Calculated properties

When Li3Sr2CaAs3 (space group P-6m2) is calculated with DFT-r2SCAN, the unit-cell volume (Z = 1) is 207.1 Å³. When CuInS2 (copper indium sulfide) (space group P3m1) is calculated with PET-OMat-S+D3(BJ) (machine-learned potential), the unit-cell volume is 83.63 Å³ and the number of formula units Z is 1. When FeCo4Pd (space group P6/mmm) is calculated with DFT-PBEsol, the unit-cell volume is 68.63 Å³ and the number of atoms in the cell is 6. When Fe2GaC (space group P-6m2) is calculated with DFT-PBEsol, the unit-cell volume (Z = 2) is 82.42 Å³.